Task: estimate the r2SCAN with HSE06 band edges result for N on S's site in Y2OS2 (P21/c) (site 4e at 0.42 0.22 0.47, in the growth that favours it most).
Answer: defect formation energy at mid-gap 1.87 eV

Q: What does r2SCAN with HSE06 band edges give for a F vacancy (V_F) in Ca1 F6 Sn1 (R-3, No. 148) (in the growth environment that most promotes this defect)?
A: The defect formation energy at mid-gap is 0.50 eV.

Q: What does r2SCAN with HSE06 band edges give for N on Ge's site in zinc-blende GeSi (F-43m) (in the growth that favours it most)?
A: The defect formation energy at mid-gap is 3.97 eV.

Task: estimate the r2SCAN+rVV10 with HSE06 band edges result for an In vacancy (V_In) in wurtzite indium monoarsenide (in the growth environment that most promotes this defect).
Answer: defect formation energy at mid-gap 2.42 eV

Task: estimate the r2SCAN+rVV10 with HSE06 band edges result for Pb-site Co (Co_Pb) in β-plumbous oxide (Pbcm, No. 57) (in the growth environment that most promotes this defect).
Answer: defect formation energy at mid-gap 1.04 eV

Q: What does r2SCAN+rVV10 with HSE06 band edges give for interstitial Mg (Mg_i) in α-trimagnesium dibismuthide (P-3m1, No. 164) (in the growth environment that most promotes this defect) (remark: further charges may be stable)?
A: The defect formation energy at mid-gap is 0.64 eV.

Task: estimate the r2SCAN with HSE06 band edges result for Ga on Be's site in La3BeAlS7 (P63) (in the growth that favours it most).
Answer: defect formation energy at mid-gap -0.53 eV

Q: What does r2SCAN+rVV10 with HSE06 band edges give for Ti-site Al (Al_Ti) in Ba2 S4 Ti1 (Pnma, No. 62) (in the growth environment that most promotes this defect) (remark: further charges may be stable)?
A: The defect formation energy at mid-gap is 0.02 eV.

Q: What does r2SCAN+rVV10 with HSE06 band edges give for Se-site P (P_Se) in Nb2 Se9 (P-1, No. 2) (Wyckoff position 2i (0.08, 0.84, 0.17), at the chemical potential limit that most favours the defect)?
A: The defect formation energy at mid-gap is 1.01 eV.

Task: estimate the r2SCAN with HSE06 band edges result for a Tm vacancy (V_Tm) in O12 Tm6 U1 (R-3, No. 148) (in the growth environment that most promotes this defect).
Answer: defect formation energy at mid-gap 5.04 eV

Task: estimate the r2SCAN with HSE06 band edges result for a K vacancy (V_K) in K2 O9 Si3 Zr1 (P63/m, No. 176) (in the growth environment that most promotes this defect) (remark: further charges may be stable).
Answer: defect formation energy at mid-gap 0.12 eV

Task: estimate the r2SCAN with HSE06 band edges result for P on Si's site in Ca2ZrTiSi2O10 (P-1) (in the growth that favours it most) (remark: further charges may be stable).
Answer: defect formation energy at mid-gap -0.87 eV

Q: What does r2SCAN+rVV10 with HSE06 band edges give for Ga-site Fe (Fe_Ga) in Al3 Ga1 Sb4 (P-43m, No. 215) (in the growth environment that most promotes this defect)?
A: The defect formation energy at mid-gap is 1.51 eV.

Q: What does r2SCAN with HSE06 band edges give for a N-on-In antisite (N_In) in Ga7 In1 N8 (Cm, No. 8) (in equilibrium with the competing phases the host would decompose into)?
A: The defect formation energy at mid-gap is 6.06 eV.

Task: estimate the r2SCAN+rVV10 with HSE06 band edges result for a Mo-on-Te antisite (Mo_Te) in magnesium tellurite molybdate (MgMoTeO6) (P21212, No. 18) (in the growth environment that most promotes this defect) (remark: further charges may be stable).
Answer: defect formation energy at mid-gap 1.90 eV

Q: What does r2SCAN with HSE06 band edges give for Cl on O's site in Mg3ZnO4 (P4/mmm) (site 1d at 0.5 0.5 0.5, in the growth that favours it most)?
A: The defect formation energy at mid-gap is 2.45 eV.

Task: estimate the r2SCAN+rVV10 with HSE06 band edges result for Pd on Ba's site in BaPdS2 (Cmcm) (in the growth that favours it most).
Answer: defect formation energy at mid-gap 1.52 eV

Task: estimate the r2SCAN with HSE06 band edges result for O-site Cl (Cl_O) in barium zinc diphosphate (BaZnP2O7) (P-1, No. 2) (Wyckoff position 2i (0.3, 0.65, 0.43), at the chemical potential limit that most favours the defect).
Answer: defect formation energy at mid-gap 1.92 eV

Task: estimate the r2SCAN with HSE06 band edges result for Tm substituting for Sn in SnTiO₄ (#8) (2a site (0.68, 0, 0.15), most favorable growth conditions for the defect).
Answer: defect formation energy at mid-gap 0.77 eV

Q: What does r2SCAN with HSE06 band edges give for interstitial O (O_i) in disilicon dinitride oxide (Si2ON2) (Cmc21, No. 36) (in the growth environment that most promotes this defect) (remark: further charges may be stable)?
A: The defect formation energy at mid-gap is 4.48 eV.

Task: estimate the r2SCAN with HSE06 band edges result for a Zn-on-Mg antisite (Zn_Mg) in Mg1 Se4 Zn3 (I-42m, No. 121) (in the growth environment that most promotes this defect).
Answer: defect formation energy at mid-gap -0.03 eV

Q: What does r2SCAN with HSE06 band edges give for interstitial Li (Li_i) in Ba1 F7 P1 (P-1, No. 2) (in the growth environment that most promotes this defect) (remark: further charges may be stable)?
A: The defect formation energy at mid-gap is 0.58 eV.

Q: What does r2SCAN with HSE06 band edges give for interstitial H (H_i) in low clinoenstatite magnesium metasilicate (in the growth environment that most promotes this defect)?
A: The defect formation energy at mid-gap is 1.20 eV.

Q: What does r2SCAN with HSE06 band edges give for Y-site Tm (Tm_Y) in yttrium orthoscandate (YScO3) (Pnma, No. 62) (in the growth environment that most promotes this defect) (remark: further charges may be stable)?
A: The defect formation energy at mid-gap is 0.20 eV.